{"compound": "wurtzite BP", "space_group": "No. 186", "system": "uniaxial [11-20] strain of +3%", "experiment": "unstrained BP (F-43m): band gap 2.0 eV (298 K)", "method": "GW (G0W0 from HSE06)", "calculated band gap [eV]": 1.56}
{"compound": "PtRuNbTa", "space_group": "No. 47", "method": "DFT (r2SCAN)", "average Bader charge of Ta [e]": 1.16, "average Bader charge of Nb [e]": 1.10, "average Bader charge of Ru [e]": -0.75, "average Bader charge of Pt [e]": -1.52}
{"compound": "GeHf3C3Sn", "space_group": "Pmm2", "method": "r2SCAN+rVV10", "ρ [g/cm^3]": 8.694, "average nearest-neighbor distance [angstrom]": 2.205, "lattice constant a [angstrom]": 3.517, "length of lattice vector b [angstrom]": 3.596, "unit-cell parameter c [angstrom]": 11.52, "average first-shell bond length around the Hf site [angstrom]": 2.158}
{"compound": "Al8Rh2Si", "space_group": "No. 12", "method": "DFT (r2SCAN)", "mean Rh Bader volume [Å³]": 33.1, "mean Si Bader volume [Å³]": 25.7}
{"compound": "BiIn2Pd5", "space_group": "No. 139", "method": "DFT (r2SCAN)", "ε_2^inter(0.5 eV)": 75, "ε_2^inter(0.75 eV)": 45, "ε_2^inter(1 eV)": 34, "ε_2^inter(1.25 eV)": 28, "ε_2^inter(1.5 eV)": 21, "ε_2^inter(2 eV)": 13}
{"compound": "BiBaO2I", "space_group": "No. 107", "system": "+2.25% shear, axes [100] and [001]", "method": "DFT-PBEsol", "low-frequency dielectric constant": 23.6}
{"compound": "ZnPtMn", "space_group": "No. 44", "method": "DFT (r2SCAN)", "highest spin moment in any atom-centred sphere [Bohr magnetons]": 3.99}
{"compound": "Ir2RhNi", "space_group": "No. 119", "method": "DFT (r2SCAN)", "elastic stiffness constant C11 [GPa]": 444, "elastic stiffness constant C12 [GPa]": 221, "elastic stiffness constant C13 [GPa]": 227, "elastic stiffness constant C33 [GPa]": 493, "elastic stiffness constant C44 [GPa]": 204, "elastic stiffness constant C66 [GPa]": 198}
{"compound": "Pt2B (10-10)", "space_group": "No. 194", "system": "outermost layer Pt2B, subsurface Pt2B", "method": "DFT (r2SCAN)", "mean in-plane tensile surface stress [N/m]": 1.4}
{"compound": "La2N2S", "space_group": "No. 15", "system": "electron transport", "method": "HSE06 + spin-orbit coupling", "maximum power factor per unit relaxation time (PF/τ) at 300 K [×10¹⁰ W/(m K² s)]": 29, "maximum power factor per unit relaxation time (PF/τ) at 600 K [×10¹⁰ W/(m K² s)]": 65, "maximum power factor per unit relaxation time (PF/τ) at 900 K [×10¹⁰ W/(m K² s)]": 89}
{"compound": "Ru2ZrSc3", "space_group": "No. 123", "method": "DFT (r2SCAN)", "shear modulus G [GPa]": 47.0, "modulus of elasticity [GPa]": 123, "Poisson's coefficient ν": 0.30, "ρ [g/cm^3]": 6.27, "modulus of hydrostatic compression [GPa]": 102, "universal elastic anisotropy index": 0.35}
{"compound": "ZrGeO4", "space_group": "I41/a", "method": "DFT (r2SCAN)", "formation energy from the elements [eV/atom]": -2.80}
{"compound": "Zn2PdMg", "space_group": "No. 59", "method": "DFT (r2SCAN)", "ε_2^inter(3 eV)": 12, "ε_2^inter(5 eV)": 4.7}
{"compound": "BaMg12Au6", "space_group": "R-3m", "method": "DFT (r2SCAN)", "(ρλ)_max (worst transport axis) [×10⁻¹⁶ Ω m²]": 19.3}
{"compound": "Heusler-type Mn3Si", "experiment": "formation enthalpy -25.6 kcal/mol (298 K)", "method": "OFR2", "formation energy from the elements [eV/atom]": -0.35}
{"compound": "In6Ca2BaO12", "space_group": "No. 174", "method": "DFT (r2SCAN)", "calculated band gap [eV]": 2.75}
{"compound": "NiCoSrAs2", "space_group": "No. 119", "method": "DFT (r2SCAN)", "m(Co) [Bohr magnetons]": 1.37, "m(Ni) [Bohr magnetons]": 0.30}
{"compound": "InB2NSb2", "space_group": "No. 8", "method": "DFT-PBEsol", "formation energy from the elements [eV/atom]": 0.17}
{"compound": "Al4Sc2Sr6O15", "space_group": "No. 5", "system": "lanthanum-for-strontium substitution (LaSr), Wyckoff position 2b at (0, 0.94, 0.5), most favourable chemical potential limit for the defect", "method": "r2SCAN with HSE06 band edges", "remark": "further charges may be stable", "defect formation energy of the +1 charge state for E_F at the valence band edge [eV]": -4.18}
{"compound": "C14H10", "space_group": "P21", "system": "at 3 GPa", "method": "HSEsol", "calculated band gap [eV]": 3.23}
{"compound": "TiZr4Hf3", "space_group": "No. 25", "method": "DFT (r2SCAN)", "principal component of the electric field gradient at the titanium site [×10²¹ V/m²]": -0.94, "Ti quadrupolar asymmetry parameter η_Q": 0.22, "unsigned quadrupole coupling constant (QCC) of Ti [MHz]": 5.62, "highest Ti NQR frequency [MHz]": 1.20}
{"compound": "zinc-blende SiGe", "system": "carbon-for-silicon substitution neighboring an arsenic-for-silicon substitution (CSi–AsSi), chemically ordered alloy", "method": "hybrid DFT (HSE06)", "remark": "As_Si–C_Si(+1) can rearrange into a lower defect; shallow levels aren't counted", "only stable charge state [e]": 1}
{"compound": "Sc3Se3S", "space_group": "No. 214", "system": "Sc 2p core level, reference: scandium, in space group 194", "method": "DFT (r2SCAN)", "binding energy with respect to E_F [eV]": 399.56, "core-level shift [eV]": 1.26, "initial-state CLS [eV]": 1.43, "BE shift due to core-hole screening [eV]": -0.17}
{"compound": "CsLiPuCl4", "space_group": "P21/m", "method": "hybrid DFT (HSE06)", "calculated direct band gap [eV]": 1.30}